Formula  Symmetry  Theory  Result
monoclinic Sn2S3 (ditin trisulfide)  C2/m, monoclinic  rev-vdW-DF2  unit cell volume (Z = 2) 231.9 Å³
trigonal WMo3Se4Te4  P3m1, trigonal  optB88-vdW  unit cell volume 292.5 Å³; number of formula units Z 1
orthorhombic K4Cu2AsSb  Amm2, orthorhombic  DFT (PBEsol)  unit cell volume 471.9 Å³; number of formula units Z 2
rhombohedral In2S2Se  R-3m, rhombohedral  r2SCAN+rVV10+SOC  unit cell volume (hexagonal axes, 15 atoms) 349.9 Å³